At the r²SCAN level, GaO4Sr2 (I4/mmm) shows a cell volume (Z = 2) of 189.8 Å³.

At the PET-OMAD-S (machine-learned potential) level, Ba2Ge (Fm-3m) shows a cell volume (Z = 4) of 496.2 Å³ and a volume per atom of 41.35 Å³.

At the r²SCAN level, Y6Nb3C8 (P-31m) shows a cell volume of 255.0 Å³ and a number of atoms in the cell of 17.

According to HSEsol, As4GeHgIn2 (I-42m) has a cell volume (Z = 2) of 417.6 Å³ and a volume per atom of 26.10 Å³.